First-principles data

Li2Au2GaGe in #187 was studied in r²SCAN, where its η of the EFG at Ge equals 0.00, its modulus of the germanium nuclear quadrupole coupling e²Qq/h equals 55.1 MHz and its position of the highest-frequency peak in the germanium NQR spectrum equals 9.18 MHz.

Within r²SCAN, ScPd2Cu in #123 is found to have a η of the EFG at Cu of 0.00, a modulus of the copper nuclear quadrupole coupling e²Qq/h of 14.4 MHz and a position of the highest-frequency peak in the copper NQR spectrum of 7.22 MHz.

Within r²SCAN, LaPdAuSn2 in #119 is found to have a η of the EFG at La of 0.00, a V_zz at the Pd nucleus of -1.60 ×10²¹ V/m² and a η of the EFG at Pd of 0.00.

HfPt5Al in #123 was studied in r²SCAN, where its η of the EFG at Hf equals 0.00, its V_zz at the Al nucleus equals 0.20 ×10²¹ V/m² and its η of the EFG at Al equals 0.00.

spinel zinc thiochromite in #227 was studied in r²SCAN, where its η of the EFG at S equals 0.00, its modulus of the sulfur nuclear quadrupole coupling e²Qq/h equals 5.19 MHz and its position of the highest-frequency peak in the sulfur NQR spectrum equals 2.60 MHz.

Nb2CSb2 in #166 was studied in r2SCAN+rVV10, where its η of the EFG at Sb equals 0.00, its modulus of the antimony nuclear quadrupole coupling e²Qq/h equals 485 MHz and its position of the highest-frequency peak in the antimony NQR spectrum equals 146 MHz.